Simulation summary

Crystal; Symmetry; Functional; Root-mean-square displacement of calcium atoms along a at 298 K [Å]; rms displacement u_rms of Ca along [010] at T = 298 K [Å]; Root-mean-square displacement of calcium along the c axis at 298 K [Å]; Root-mean-square displacement of bismuth atoms along a at 298 K [Å]; rms displacement u_rms of Bi along [010] at T = 298 K [Å]; Root-mean-square displacement of bismuth along the c axis at 298 K [Å]
Ca3BiAs; Pmmn; r²SCAN+rVV10; 0.110; 0.151; 0.113; 0.088; 0.129; 0.113